Computed values

crystal & symmetry & functional & remark & total energy with respect to the Imm2-ordered phase [meV/atom] \\
\hline
Y2Sc2InN5 & C2, No. 5 & WC & doubtful: it includes the strain energy of another functional's geometry & -5.677 \\